DFT results

Q: What does PET-OMat-S (machine-learned potential) give for Sr₂Ag₃GaSn₄ (space group #115)?
A: The unit-cell volume (10 atoms) is 261.6 Å³.

Task: estimate the vdW-DF-cx result for LiSnN (space group #160).
Answer: conventional cell volume (hexagonal axes, 9 atoms) 138.1 Å³

Q: What does r²SCAN give for CeCrN2 (space group P21/c)?
A: The cell volume V (16 atoms) is 197.4 Å³.

Task: estimate the GFN1-xTB (tight binding) result for WMo₃Se₈ (space group #187) (remark: doubtful: it relaxed to a cell whose proportions differ from the given one's by over 8%).
Answer: unit cell volume 236.9 Å³, number of atoms in the cell 12 and volume per atom 19.74 Å³

Task: estimate the r2SCAN+rVV10 result for TlScO₂ (space group #166).
Answer: unit-cell volume (hexagonal axes) 172.8 Å³ and number of formula units Z 3

Task: estimate the PBEsol+D3(BJ) result for SrCuSF (space group #129).
Answer: volume of the unit cell (Z = 2) 125.9 Å³

Q: What does PET-OMat-S (machine-learned potential) give for Chevrel-phase NaMo₆Se₈?
A: The cell volume (hexagonal axes, 45 atoms) is 974.2 Å³ and the volume per atom is 21.65 Å³.

Q: What does GGA-PBEsol give for PtCoZnGa (space group #216) (remark: not the ground state)?
A: The conventional cell volume is 206.4 Å³, the number of atoms in the cell is 16 and the volume per atom is 12.90 Å³.

Q: What does GGA-PBE give for InGaSe₃ (space group #148)?
A: The volume of the unit cell (hexagonal axes) is 734.0 Å³ and the number of formula units Z is 6.

Q: What does WC give for ScSiIO₆ (space group #149)?
A: The conventional cell volume is 97.03 Å³ and the number of formula units Z is 1.

Q: What does GGA-PBEsol give for SrPt₃C (space group #99)?
A: The unit cell volume (5 atoms) is 79.18 Å³.

Q: What does r2SCAN+rVV10 give for Ge₃W₄S₁₁ (space group #147)?
A: The volume of the conventional unit cell is 711.4 Å³ and the number of atoms in the cell is 36.

Task: estimate the HISS result for BaAg₂AlTe₄ (space group #121).
Answer: unit cell volume (Z = 2) 509.8 Å³

Q: What does r²SCAN give for pyrite-type platinum diphosphide?
A: The cell volume (Z = 4) is 187.7 Å³.

Task: estimate the r²SCAN result for ScHfSi2 (space group Amm2).
Answer: unit cell volume (8 atoms) 139.0 Å³

Task: estimate the r2SCAN+U result for Cu2MnO4 (space group Fdd2).
Answer: unit-cell volume 621.0 Å³, number of formula units Z 8 and volume per atom 11.09 Å³

Task: estimate the r²SCAN result for Ti₂Pt₃AuAl₁₄ (space group #38).
Answer: volume of the unit cell (Z = 2) 666.4 Å³

Q: What does r²SCAN give for Na₂NiSe₂ (space group #36)?
A: The unit cell volume (20 atoms) is 424.0 Å³.

Q: What does GFN1-xTB (tight binding) give for SnSi3 (space group Fmm2)?
A: The conventional cell volume (16 atoms) is 407.2 Å³.

Q: What does r²SCAN give for MoNi₅Pt₆ (space group #71)?
A: The unit cell volume is 322.3 Å³ and the number of formula units Z is 2.

Q: What does r²SCAN give for PbTi₃O₇ (space group #11)?
A: The cell volume (22 atoms) is 267.7 Å³ and the volume per atom is 12.17 Å³.

Q: What does HSE give for Li2CdI4 (space group C2/m)?
A: The unit cell volume is 487.1 Å³, the number of atoms in the cell is 14 and the volume per atom is 34.79 Å³.

Q: What does rVV10 give for C₆H₆O₄ (space group #4)?
A: The unit cell volume (32 atoms) is 293.2 Å³.

Q: What does r2SCAN+SOC give for SrGa₆ (space group #123)?
A: The unit cell volume is 145.9 Å³ and the number of formula units Z is 1.

Q: What does r²SCAN give for InGa₄Al₂P₇ (space group #160)?
A: The volume of the unit cell (hexagonal axes, 42 atoms) is 884.5 Å³.

Task: estimate the r²SCAN result for BaIn₂O₄ (space group #11).
Answer: conventional cell volume 220.3 Å³ and number of atoms in the cell 14

Q: What does N12 give for In₂SnTe (space group #122)?
A: The volume of the conventional unit cell is 584.5 Å³ and the number of atoms in the cell is 16.

Task: estimate the GGA-PBEsol result for V₄W (space group #166).
Answer: cell volume (hexagonal axes) 202.5 Å³ and number of atoms in the cell 15

Q: What does r2SCAN+rVV10 give for Mg₃PN (space group #140)?
A: The unit-cell volume (20 atoms) is 284.8 Å³.

Q: What does r²SCAN give for Pt₂Co₄AlGa₅ (space group #139)?
A: The conventional cell volume is 301.6 Å³ and the number of atoms in the cell is 24.

Q: What does PET-OMat-S+D3(BJ) (machine-learned potential) give for 3R-YCuO₂?
A: The volume of the conventional unit cell (hexagonal axes) is 182.7 Å³ and the number of atoms in the cell is 12.

Q: What does GGA-PBEsol give for TaNb2C3 (space group P-6m2)?
A: The unit cell volume (Z = 2) is 154.9 Å³.